{"formula": "Li4Fe3Cr3Sb2O16", "sg": "Cm", "xc": "derived from the RPA on the spins' coupling (on r2SCAN+U's orbitals)", "energy gain of the best antiparallel spin arrangement over parallel alignment in the random phase approximation [meV per magnetic atom]": 33}
{"formula": "Sn₂MnSr₂O₈", "sg": "C2/m, No. 12", "xc": "derived from the RPA on the spins' coupling (on r2SCAN+U's orbitals)", "energy gain of the best antiparallel spin arrangement over parallel alignment in the random phase approximation [meV per magnetic atom]": 6.4}